r²SCAN+rVV10 gives NpI2Br (space group C2/m) a hole effective mass parallel to the layers of 1.1 m0, a hole density-of-states effective mass of 1.1 m0, an effective density of states in the valence band at 300 K of 2.8e+19 per cm³, a splitting between the top valence band and the next same-spin band of 0.10 eV and a depth of the opposite-spin valence-band top below the VBM of 1.38 eV.

r²SCAN+U+rVV10 gives V3SeI7 (space group P1) a hole effective mass parallel to the layers of 1.7 m0, a hole density-of-states effective mass of 3.6 m0, an effective density of states in the valence band at 300 K of 1.7e+20 per cm³, a splitting between the top valence band and the next same-spin band of 0.02 eV and a depth of the opposite-spin valence-band top below the VBM of 0.17 eV.